Simulation summary

When Mg₂Be₁₇ [R3̄m, rhombohedral] is calculated with a learned potential, on a structure that the potential relaxed and DFT didn't, the V_MLIP (MLIP-relaxed geometry, not DFT-relaxed) is 9.27 Å³/atom, the E_f (MLIP energy and geometry, not DFT-relaxed) is 0.060 eV/atom and the energy relative to competing phases from a machine-learning potential, on a geometry optimized with the potential but not with DFT is 60 meV atom⁻¹. We ran a learned potential, on a structure that the potential relaxed and DFT didn't on ZrBN [Cmcm] and found that its V_MLIP (MLIP-relaxed geometry, not DFT-relaxed) is 9.88 Å³/atom, its E_f (MLIP energy and geometry, not DFT-relaxed) is -1.329 eV/atom and its energy relative to competing phases from a machine-learning potential, on a geometry optimized with the potential but not with DFT is 176 meV atom⁻¹. We ran a learned potential, on a structure that the potential relaxed and DFT didn't on MgIrAs [P6̄2m, hexagonal] and found that its V_MLIP (MLIP-relaxed geometry, not DFT-relaxed) is 16.15 Å³/atom, its E_f (MLIP energy and geometry, not DFT-relaxed) is -0.425 eV/atom and its energy relative to competing phases from a machine-learning potential, on a geometry optimized with the potential but not with DFT is 116 meV atom⁻¹.